Calculated properties

1. Ag2Bi2ZrO4Se2 (I4/mmm, #139): mBJ theoretical minimum direct band gap 1.889 eV
2. scandium cadmium bismuth oxide (ScCd2BiO6) (R3, #146): DFT-r2SCAN theoretical minimum direct band gap 1.663 eV
3. barium scandium bismuth oxide (Ba2ScBiO6) (R-3, #148), -2% biaxial strain parallel to (0001): M05-2X (remark: doubtful: the cell's symmetry or starting geometry may have kept it from a lower structure) theoretical minimum direct band gap 7.213 eV
4. cadmium indium hafnium oxide (CdIn2HfO6) (R3, #146): DD-r2SCANH theoretical minimum direct band gap 4.611 eV
5. rubidium lithium hafnium fluoride (RbLiHfF6) (P312, #149), cell parameters taken from RbLiTiF6: r2SCANh theoretical minimum direct band gap 9.469 eV
6. C2H4N4 (P21/c): HSEsol theoretical minimum direct band gap 6.101 eV
7. CH3GeNO (Pnma), at 2 GPa: GLLB-SC theoretical minimum direct band gap 8.216 eV
8. Mo2VReTe8 (Imm2), -1% biaxial strain in the (010) plane: DFT-HSE06 theoretical minimum direct band gap 1.177 eV
9. GeH3BCl5NSi (P2_1/m, #11): PBEsol+D3(BJ) theoretical minimum direct band gap 5.064 eV
10. C8H6N2O2Te4 (P-1, #2), +3% biaxial strain parallel to (010): HSEsol theoretical minimum direct band gap 0.453 eV
11. Cs2Ga2As2O (C2/m): DFT-HSE06 theoretical minimum direct band gap 1.761 eV
12. hafnium tin oxide (HfSn2O6) (P-31m, #162): GW (G0W0@HSE06) theoretical minimum direct band gap 5.252 eV
13. Ga5Sb2As3 (I-4m2, #119): DFT-HSE06 theoretical minimum direct band gap 0.821 eV [experiment: GaAs0.6Sb0.4 (alloy, F-43m): band gap = 0.95 eV (298 K, E0 transition; flash-evaporated films and bulk samples, optical measurement)]
14. Y2SSe2 (Immm, #71), cell parameters taken from Sc2SSe2: M06-SX theoretical minimum direct band gap 1.913 eV
15. Sc3GaInN5 (Imm2): HSEsol+SOC theoretical minimum direct band gap 2.175 eV
16. lead cadmium selenide (PbCdSe2) (Pmmn, #59): sX-LDA theoretical minimum direct band gap 1.171 eV
17. HfZrTi2S8 (P3m1), -1% uniaxial strain along [11-20]: rev-vdW-DF2 theoretical minimum direct band gap 0.416 eV
18. In4Se3S (R3m, #160), +1% biaxial strain parallel to (0001): HSE06+D3(BJ) theoretical minimum direct band gap 1.054 eV, strain energy 1.574 meV per atom, mean in-plane normal stress in the tension-positive convention 0.901 GPa
19. Cd4HgS3Se2 (Imm2), (010) surface, 10.5 Å film: GW (G0W0@r2SCAN) theoretical minimum direct band gap 2.502 eV
20. cadmium mercury selenide (Cd4HgSe5) (R3m, #160), pressure: 8 GPa: PBEsol0+SOC theoretical minimum direct band gap 1.624 eV
21. (110)-oriented tetragonal sodium borohydride surface (P4_2/nmc, #137), 9.0 Å thick film: GW (G0W0@r2SCAN) (remark: doubtful) theoretical minimum direct band gap 9.681 eV
22. calcium gold nitride (Ca2AuN) (R3m, #160): DFT-PBEsol theoretical minimum direct band gap 0.708 eV
23. cadmium zinc selenide (Cd2Zn5Se7) (R3m, #160), cell parameters taken from Cd2Zn5S7: HSE12s theoretical minimum direct band gap 2.340 eV
24. full-Heusler TiFe2Ge: BEEF-vdW theoretical minimum direct band gap 0.212 eV